## LaMgAl3 [I4mm]
r2SCAN results
bulk modulus: 61 GPa